With PBEsol, we obtain for Ti3In (I4/mmm) (-1% uniaxial strain along [001]) a minimum optical phonon frequency ω_min at the Γ point (imaginary modes negative) of 139.4 cm⁻¹.
Calculations on SeO2 (Pmc2_1) (+3% uniaxial strain along [010]) with r2SCAN+D3(BJ) yield a minimum optical phonon frequency ω_min at the Γ point (imaginary modes negative) of 46.50 cm⁻¹.
Calculations on calcium molybdenum oxide (Ca3MoO6) (R3) with PBEsol yield a minimum optical phonon frequency ω_min at the Γ point (imaginary modes negative) of 162.5 cm⁻¹, a mean high-frequency relative permittivity of 4.556, a direction-averaged n(0) of 2.134 and a refractive index difference ne − no of -0.015.
With HSE06, we obtain for MgSn5 (P-62m) a minimum optical phonon frequency ω_min at the Γ point (imaginary modes negative) of 13.30 cm⁻¹.
With PET-OMat-S (machine-learned potential), we obtain for Ti4W intermetallic (I4/m) a minimum optical phonon frequency ω_min at the Γ point (imaginary modes negative) of 99.43 cm⁻¹.
With PBEsol, we obtain for tantalum oxide (Ta2O5) (Cmmm) (+1.2% biaxial strain in the (100) plane) a minimum optical phonon frequency ω_min at the Γ point (imaginary modes negative) of -131.6 cm⁻¹.
With PBEsol, we obtain for ordered Hf0.5Zr0.5O2 (Pc) (+1% biaxial strain in the (001) plane, other dimensions held) a minimum optical phonon frequency ω_min at the Γ point (imaginary modes negative) of 119.6 cm⁻¹, a mean high-frequency relative permittivity of 5.327 and a direction-averaged n(0) of 2.308.
With PBEsol, we obtain for V4SnC2Se (P-6m2) a minimum optical phonon frequency ω_min at the Γ point (imaginary modes negative) of 85.76 cm⁻¹, an e-ph resistivity at 300 K (I ∥ ab) of 25.84 uOhm cm, a 300 K lattice-scattering resistivity along c of 66.38 uOhm cm, a dimensionless electron–phonon coupling λel-ph of 0.443 and an electronic MFP λe (T = 300 K) of 4.165 nm.
With MACE-MPA-0 (machine-learned potential), we obtain for Ti2NbSi3 (P-6m2) a minimum optical phonon frequency ω_min at the Γ point (imaginary modes negative) of 89.74 cm⁻¹.
With PET-MAD-S 1.6 (machine-learned potential), we obtain for B4N2PAs (P3m1) (+2.25% shear strain between [11-20] and [0001]) a minimum optical phonon frequency ω_min at the Γ point (imaginary modes negative) of 137.3 cm⁻¹.
With optB88-vdW, we obtain for ordered Sn0.5Ge0.5Se0.5Te0.5 (P2_1/m) a minimum optical phonon frequency ω_min at the Γ point (imaginary modes negative) of 25.52 cm⁻¹.
With PET-OMat-S (machine-learned potential), we obtain for rhodium copper selenide (RhCuSe4) (P2/m) a minimum optical phonon frequency ω_min at the Γ point (imaginary modes negative) of 63.99 cm⁻¹.
Calculations on BaAl2SiSe6 (P1) (+2.4% biaxial strain in the (010) plane) with PBEsol yield a minimum optical phonon frequency ω_min at the Γ point (imaginary modes negative) of 41.35 cm⁻¹.
With PET-OMat-S (machine-learned potential), we obtain for MgZrRu4 intermetallic (F-43m) (on the lattice of MgZrCo4) a minimum optical phonon frequency ω_min at the Γ point (imaginary modes negative) of 53.92 cm⁻¹.
With PET-MAD-S 1.6 (machine-learned potential), we obtain for palladium gold antimonide (Pd5AuSb) (P4/mmm) a minimum optical phonon frequency ω_min at the Γ point (imaginary modes negative) of 84.46 cm⁻¹.
Calculations on L12 Pd3Sn (Pm-3m) with r2SCAN yield a minimum optical phonon frequency ω_min at the Γ point (imaginary modes negative) of 105.3 cm⁻¹.
With PBEsol, we obtain for WAg8 intermetallic (I4/mmm) a minimum optical phonon frequency ω_min at the Γ point (imaginary modes negative) of -43.80 cm⁻¹.
Calculations on MgTi2Cu3 intermetallic (P4/mmm) (on the lattice of MgTi2Pd3) with r2SCAN yield a minimum optical phonon frequency ω_min at the Γ point (imaginary modes negative) of 85.92 cm⁻¹.
Calculations on YTi2Mn3 (P4/mmm) with MACE-MPA-0 (machine-learned potential) yield a minimum optical phonon frequency ω_min at the Γ point (imaginary modes negative) of 76.43 cm⁻¹.
Calculations on Ba2SrSc intermetallic (P4mm) with PBEsol yield a minimum optical phonon frequency ω_min at the Γ point (imaginary modes negative) of 47.26 cm⁻¹.
Calculations on ordered LiAl0.5Ga0.5Se2 (I-4) with HSE06 yield a minimum optical phonon frequency ω_min at the Γ point (imaginary modes negative) of 78.96 cm⁻¹.
Calculations on ZrSiO4 (I4_1/amd) with PBEsol yield a minimum optical phonon frequency ω_min at the Γ point (imaginary modes negative) of 129.5 cm⁻¹, a mean high-frequency relative permittivity of 4.190, a direction-averaged n(0) of 2.047 and a refractive index difference ne − no of 0.057. When it is measured, the electronic permittivity is 3.84 (zircon, at optical frequencies, approximate), the refractive index is 1.95 (zircon, at 589 nm) and the size of the birefringence is 0.06 (zircon, at 589 nm, uniaxial positive).
With PET-OMat-S (machine-learned potential), we obtain for silver vanadium telluride (Ag3VTe4) (P-43m) a minimum optical phonon frequency ω_min at the Γ point (imaginary modes negative) of 36.68 cm⁻¹.
With MEAM (force field), we obtain for MnCo3 intermetallic (Pm-3m) a minimum optical phonon frequency ω_min at the Γ point (imaginary modes negative) of 182.2 cm⁻¹.